DFT results

Task: estimate the DFT-r2SCAN result for BaYSi4N7 (space group P63mc) (remark: signs depend on the cell's orientation).
Answer: e15 coefficient -0.15 C/m2, e31 coefficient -0.21 C/m2 and e33 coefficient 0.16 C/m2

Q: What does r2SCAN+rVV10 and HSE06 give for Ga1 La3 Mn1 Se7 (space group P6₃) (remark: signs depend on the cell's orientation)?
A: The e14 coefficient is -0.05 C/m2, the e15 coefficient is 0.13 C/m2, the e31 coefficient is 0.35 C/m2 and the e33 coefficient is -1.60 C/m2.

Q: What does r2SCAN+rVV10 and r2SCAN give for Ag4 Hg3 Se9 Sn2 (space group P1) (remark: signs depend on the cell's orientation)?
A: The e11 coefficient is -0.21 C/m2, the e12 coefficient is -0.02 C/m2, the e13 coefficient is -0.06 C/m2, the e14 coefficient is 0.05 C/m2, the e15 coefficient is 0.16 C/m2 and the e16 coefficient is 0.11 C/m2.

Task: estimate the DFT-r2SCAN result for Al1 Pt2 Sb1 Ti2 (space group I4̄2d) (remark: signs depend on the cell's orientation).
Answer: e14 coefficient 0.22 C/m2 and e36 coefficient 0.27 C/m2

Task: estimate the r2SCAN+rVV10 and r2SCAN result for CaHAsO₄·2H₂O (space group Cc) (remark: signs depend on the cell's orientation).
Answer: e11 coefficient 0.09 C/m2, e12 coefficient -0.02 C/m2, e13 coefficient 0.03 C/m2, e15 coefficient 0.06 C/m2, e24 coefficient -0.01 C/m2 and e26 coefficient 0.00 C/m2

Task: estimate the r2SCAN+rVV10 and r2SCAN result for Ag2 Cd1 S1 Si1 Te3 (space group Cm) (remark: signs depend on the cell's orientation).
Answer: e31 coefficient -0.11 C/m2, e32 coefficient 0.18 C/m2, e33 coefficient 0.01 C/m2 and e35 coefficient 0.02 C/m2